DFT results

When Zr2Ga (space group I4/mcm) is calculated with r2SCAN, the conventional cell volume is 244.2 Å³ and the number of atoms in the cell is 12.
When BaSrHg (space group I4mm) is calculated with r2SCAN, the conventional cell volume is 252.2 Å³ and the number of atoms in the cell is 6.
We ran r2SCAN on CoRh$_2$Al$_3$ (space group P4/mmm, tetragonal) and found that its conventional cell volume (Z = 1) is 75.72 Å³.
We ran PET-OMAD-S (machine-learned potential) on In$_4$As$_3$N (space group P$\bar{4}$3m, cubic) and found that its conventional cell volume is 196.5 Å³, its number of atoms in the cell is 8 and its volume per atom is 24.57 Å³.
When Ba$_3$HfTiMnO$_9$ (space group P3m1, trigonal) is calculated with PBEsol, the conventional cell volume is 190.6 Å³ and the number of formula units Z is 1.
We ran r2SCAN+D3(BJ) on Pt$_2$PdTe$_6$ (space group P$\bar{3}$1m, trigonal) and found that its conventional cell volume (Z = 1) is 222.4 Å³.
When SnAu$_2$Sb (space group Pm, monoclinic) is calculated with SevenNet-0 (machine-learned potential), the conventional cell volume (Z = 1) is 92.57 Å³.
When Mg$_4$NSbBr$_2$ (space group I$\bar{4}$m2, tetragonal) is calculated with PBE+D3, the conventional cell volume (16 atoms) is 344.0 Å³.
When Mn$_2$Al$_3$Cd$_9$ (space group C2, monoclinic) is calculated with r2SCAN, the conventional cell volume (28 atoms) is 564.7 Å³.
When La3WO6(BO3) (space group P63) is calculated with r2SCAN, the conventional cell volume is 380.0 Å³ and the number of formula units Z is 2.
We ran PET-MAD-S 1.6 (machine-learned potential) on Cu2Au3Sb (space group Cmmm) and found that its conventional cell volume is 203.1 Å³, its number of atoms in the cell is 12 and its volume per atom is 16.93 Å³.
We ran HSE12 on W18O49 (space group P2/m) and found that its conventional cell volume (67 atoms) is 870.3 Å³.
When Al$_5$Sc$_3$ (space group Cmmm, orthorhombic) is calculated with PBEsol, the conventional cell volume is 289.9 Å³ and the number of atoms in the cell is 16.
We ran PET-OMat-S (machine-learned potential) on Pb$_2$Ge$_3$SeTe$_4$ (space group Imm2, orthorhombic) and found that its conventional cell volume is 619.5 Å³, its number of formula units Z is 2 and its volume per atom is 30.97 Å³.
When RbInH2O2 (space group Amm2) is calculated with rev-vdW-DF2, the conventional cell volume (Z = 2) is 197.4 Å³ and the volume per atom is 16.45 Å³.
When Cs2RbZn3H9 (space group R-3m) is calculated with r2SCAN, the conventional cell volume (hexagonal axes, 45 atoms) is 645.2 Å³.
When TiMoRh$_3$Co$_3$ (space group P4mm, tetragonal) is calculated with PET-OMat-S (machine-learned potential), the conventional cell volume (Z = 1) is 103.5 Å³.
When calcite-type manganese(II) carbonate is calculated with LDA+U, the conventional cell volume (hexagonal axes) is 294.3 Å³, the number of atoms in the cell is 30 and the volume per atom is 9.809 Å³.
When In$_{12}$SnBi$_7$ (space group R$\bar{3}$, rhombohedral) is calculated with r2SCAN+rVV10, the conventional cell volume (hexagonal axes) is 1717 Å³, the number of formula units Z is 3 and the volume per atom is 28.62 Å³.
When B2 MgAg (space group Pm$\bar{3}$m, cubic) is calculated with EAM (force field), the conventional cell volume is 39.34 Å³ and the number of atoms in the cell is 2.
When ferroelectric LN (space group R3c, rhombohedral) is calculated with PBEsol, the conventional cell volume (hexagonal axes, Z = 6) is 315.2 Å³.
We ran PBEsol on Ba2CoWO6 (space group Fm-3m) and found that its conventional cell volume is 516.1 Å³ and its number of formula units Z is 4.
We ran PBEsol on MgMo$_5$Se$_8$ (space group F$\bar{4}$3m, cubic) and found that its conventional cell volume (Z = 4) is 1180 Å³.
When RbScTe$_2$ (space group P6$_3$/mmc, hexagonal) is calculated with BEEF-vdW, the conventional cell volume is 284.2 Å³ and the number of formula units Z is 2.
We ran vdW-DF3-opt1 on Ge$_2$Te$_3$ (space group R$\bar{3}$m, rhombohedral) and found that its conventional cell volume (hexagonal axes) is 403.4 Å³ and its number of atoms in the cell is 15.
When Pa$_3$C$_2$As (space group P6$_3$/mmc, hexagonal) is calculated with r2SCAN, the conventional cell volume (Z = 2) is 227.9 Å³.
We ran SevenNet-0 (machine-learned potential) on niobium monocarbide (NbC) (space group Immm, orthorhombic) and found that its conventional cell volume (Z = 2) is 45.70 Å³.
We ran PBEsol on GaB$_3$Sb$_2$As$_2$ (space group Cm, monoclinic) and found that its conventional cell volume (Z = 2) is 283.7 Å³.
When VZr$_2$CN$_2$ (space group I4mm, tetragonal) is calculated with MACE-MPA-0 (machine-learned potential), the conventional cell volume (Z = 2) is 139.6 Å³.
We ran r2SCAN+U on Li$_4$Fe$_3$TeO$_{12}$ (space group P2, monoclinic) and found that its conventional cell volume (20 atoms) is 192.4 Å³.
We ran PBEsol on Ru4LiGaGe2 (space group P4/mmm) and found that its conventional cell volume (Z = 1) is 104.2 Å³.
We ran r2SCAN on Y$_2$IrPd$_3$Ga$_4$ (space group P$\bar{4}$m2, tetragonal) and found that its conventional cell volume (Z = 1) is 181.4 Å³.